First-principles data

formula  symmetry  case  theory  remark  result
MoZrSe4  #59  -  vdW-DF2  doubtful: it includes the strain energy of another functional's geometry  E_f -0.73 eV atom⁻¹
PdAu2O4  P4/ncc  -  r²SCAN  without LO-TO splitting  highest optical phonon frequency at Γ 639 1/cm
CaMo2O2(PO4)2  C2/c  -  r2SCAN+U shifted to the HSE06 gap  -  calculated absorption edge offset above Eg 0.08 eV; absorption threshold for vertical transitions at α = 10 μm⁻¹ 1.80 eV; theoretical maximum power conversion efficiency of a 0.5 μm thick solar cell from direct absorption 26.7 %
Co3Mn  #139  -  r²SCAN  -  average volume of manganese atoms by Bader partitioning 10.6 Å3; average volume of cobalt atoms by Bader partitioning 11.8 Å3
Tl3RbCl4  #65  -  r2SCAN+rVV10  -  average volume of rubidium atoms by Bader partitioning 27.7 Å3; average volume of thallium atoms by Bader partitioning 32.7 Å3; average volume of chlorine atoms by Bader partitioning 34.2 Å3
VCuCsCl6  #5  -  r2SCAN+U+rVV10  -  calculated direct band gap 0.96 eV
cubic copper(I) chloride (100)/B1 holmium nitride (100) stack  -  -  r2SCAN+rVV10 with HSE06 band edges  4f levels left out  valence band offset ΔEv (positive if lower in the substrate) -0.42 eV; conduction band offset ΔEc (positive if lower in the substrate) 1.12 eV
K3Mg2SbO6  C2/m  -  r²SCAN  -  E_hull 17 meV/atom; cohesive energy (E_coh) 4.26 eV atom⁻¹; ρ 4.08 g/cm^3; formation energy per atom including spin-orbit coupling -2.132 eV atom⁻¹
cesium chromium tribromide  #15  -  r2SCAN+U+rVV10  -  b-axis hole effective mass 4.1 m0; hole effective mass along the a axis 4.5 m0; hole effective mass perpendicular to the ab plane 44 m0
CuSbTe  #62  -  r2SCAN+rVV10  -  E_f -0.05 eV atom⁻¹
Cd2Cu2Ba2S5  #12  -  r²SCAN  -  C11 71.8 GPa; C12 39.6 GPa; C13 28.8 GPa; C22 121 GPa; C23 28.3 GPa; C33 73.5 GPa
Au3Fe  #123  -  r²SCAN  -  E_f 0.12 eV atom⁻¹
P-3m1 SiTe2(01-11) on Pm-3m SrTiO3(100)  -  -  r2SCAN+rVV10  -  minimum distance across the interface d_min 3.03 Å; dipole potential step across the interface -0.56 eV
CaCu2S2  P-3m1  Mg on Cu's site  r2SCAN with HSE06 band edges  -  (+/0) level relative to the valence band maximum 2.40 eV; (+/0) level's depth below the conduction band minimum 0.02 eV
CaFeGe2O6  C2/c  -  PBEsol+DMFT  -  largest local d moment surviving at long times in the paramagnet 3.856 μB; largest instantaneous d-shell magnetic moment 3.875 μB
ULi2Cs2Se4  #12  -  r2SCAN+rVV10 shifted to the HSE06 gap  -  absorption threshold for vertical transitions at α = 1 μm⁻¹ 2.84 eV; calculated absorption edge offset above Eg 0.13 eV; absorption threshold for vertical transitions at α = 10 μm⁻¹ 3.72 eV; direct contribution to the absorption coefficient at 589 nm 0.00 per μm; theoretical maximum power conversion efficiency of a 0.5 μm thick solar cell from direct absorption 3.7 %